## AlZnON [Pmc2_1, #26], at a temperature of 300 K
r2SCAN meta-GGA results
phonon frequency at which cumulative κ_lat reaches 50% of the total: 72 cm⁻¹
phonon frequency at which cumulative κ_lat reaches 90% of the total: 246 cm⁻¹

## Ca2Ir intermetallic [I4/mcm, #140]
r2SCAN meta-GGA results
electronic DOS at the Fermi energy: 0.53 per eV per atom

## Mg3PdAl3Sn2 intermetallic [P-62m, #189]
r2SCAN meta-GGA results
width of the hyperbolic frequency range: 0.00 eV
interband ε_2 averaged over 800–2500 nm: 23

## CeRuGeSi [P21/m]
HSE06 hybrid DFT results
calculated E_g: 0.00 eV

## RhPd2Au [R-3m]
r2SCAN meta-GGA results
mean net atomic charge of Rh from Bader analysis: 0.09 e
mean net atomic charge of Pd from Bader analysis: -0.01 e
mean net atomic charge of Au from Bader analysis: -0.07 e

## Zr6RuCu5 [Cmmm]
r2SCAN meta-GGA results
V_zz at the Ru nucleus: -0.55 ×10²¹ V/m²
asymmetry parameter of the electric field gradient at Ru: 0.23
magnitude of C_Q(Ru): 6.07 MHz
highest Ru NQR frequency: 1.80 MHz

## iron germanide Fe8Ge [I4/mmm, #139]
r2SCAN meta-GGA results
remark: elastically unstable
D_calc: 7.92 g cm⁻³

## PdFeTeO6 [P4_2nm, #102]
r2SCAN meta-GGA results
energy above hull (E_hull): 19 meV/atom
cohesive energy per atom: 4.16 eV per atom
D_calc: 6.39 g cm⁻³
DFT+SOC formation energy: -1.036 eV per atom

## ScPS4, Pb substitutional on Sc in a sheet, 1/6 substitution
r2SCAN meta-GGA results
conduction band minimum below the vacuum level: 6.36 eV

## ordered HfSe0.5S1.5 [P-3m1, #164]
r²SCAN+rVV10 results
Hf-projected mean phonon frequency: 111 cm⁻¹
Se-projected mean phonon frequency: 161 cm⁻¹
S-projected mean phonon frequency: 262 cm⁻¹

## C5H6BiCl4N [Cc, #9]
r²SCAN+rVV10 shifted to the HSE06 gap results
RI (long-wavelength limit): 1.88
clamped-ion dielectric permittivity ε(∞): 3.53
refractive index n (λ = 589 nm): 1.93
long-wavelength birefringence: 0.131
Δn(589 nm): 0.142
constringence: 22

## Au2SnTe3 [Imm2]
r²SCAN+rVV10 results
interband ε_2 averaged over 800–2500 nm: 14

## titanium oxide Ti6O [P-31c, #163]
r2SCAN meta-GGA results
r.m.s. amplitude of thermal vibration of Ti along the c-axis at T = 298 K: 0.068 Å
√⟨u_⊥c²⟩ of Ti at 298 K: 0.074 Å
r.m.s. amplitude of thermal vibration of O along the c-axis at T = 298 K: 0.065 Å
√⟨u_⊥c²⟩ of O at 298 K: 0.072 Å

## C10H8MnO6 [C2/c, #15]
r²SCAN+rVV10 results
d_NN(H–C): 1.08 Å
d_NN(C–O): 1.26 Å
closest C–C contact distance: 1.39 Å
d_NN(Mn–O): 2.04 Å

## F-43m GaP(110) on C2/m Al2O3(100)
r²SCAN+rVV10 with HSE06 band edges results
valence-band edge of GaP above that of Al2O3: 1.77 eV
conduction-band edge of GaP above that of Al2O3: -2.65 eV

## cesium rubidium iron chloride CsRb2FeCl5 [I4/mcm, #140]
HSE06 hybrid DFT results
calculated E_g: 3.69 eV